According to PBEsol+DMFT, titanium aluminide (TiAl) [Pmma] has an electronic specific heat coefficient of 6.112 mJ/(mol K²).
According to PBEsol+DMFT, In1 Mg2 Rh3 [P3̄m1] has an electronic specific heat coefficient of 6.390 mJ/(mol K²).
At the PBEsol+DMFT level, 1T-VSe2 [P-3m1] (+0.8% biaxial strain in the (0001) plane) shows an electronic specific heat coefficient of 13.122 mJ/(mol K²).
According to PBEsol+DMFT, Co3Ag4Cu [P2/m] (+1% biaxial strain in the (001) plane) has an electronic specific heat coefficient of 184.56 mJ/(mol K²).
According to PBEsol+DMFT, Nb1 O7 Sc2 Ti1 [Cm] has an electronic specific heat coefficient of 9.14 mJ/(mol K²).
At the PBEsol+DMFT level, hcp Ru [P63/mmc] (+1.5% uniaxial strain along [11-20]) shows an electronic specific heat coefficient of 2.233 mJ/(mol K²). When unstrained Ru (P63/mmc) is measured, the Sommerfeld coefficient is 2.95 mJ/(mol K²).
According to PBEsol+DMFT, NiB [Cmcm] has an electronic specific heat coefficient of 1.444 mJ/(mol K²).
At the PBEsol+DMFT level, C2 Mo1 Ta2 W1 [Pm] shows an electronic specific heat coefficient of 6.480 mJ/(mol K²).
At the PBEsol+DMFT level, Co4 Ge1 Ir2 Pt1 Si4 [I4mm] shows an electronic specific heat coefficient of 36.80 mJ/(mol K²).
At the PBEsol+DMFT level, Al1 Fe1 Ga1 [I4mm] (pressurized to 4 GPa) shows an electronic specific heat coefficient of 1.260 mJ/(mol K²).
According to PBEsol+DMFT, Au1 Cd1 Ti2 [P4mm] (m/n superlattice, m = 1, n = 1) has an electronic specific heat coefficient of 4.952 mJ/(mol K²).
At the PBEsol+DMFT level, Cu1 Ge4 Mn1 Sc2 [Amm2] shows an electronic specific heat coefficient of 27.344 mJ/(mol K²).